First-principles data

- ordered MgTe0.5Se0.5 in Cm, Te_i center, at the chemical potential limit most favorable to the defect: r2SCAN+rVV10 with HSE06 band edges defect formation energy E^f for a mid-gap Fermi level 2.07 eV